| compound | symmetry | functional | unit-cell volume [Å³] | number of atoms in the cell |
|---|---|---|---|---|
| NiPt | P-6m2 | GGA-PBE | 27.27 | 2 |